DFT results

When aluminum molybdenum fluoride (AlMoF6) (space group R-3) is calculated with r2SCAN+U+rVV10 (remark: the magnetic order is undecided), the total spin moment per formula unit is 3.00 μB. We ran DFT (LDA) on L12 Ni3Pt (space group Pm-3m) and found that its magnetic moment per formula unit is 1.77 μB.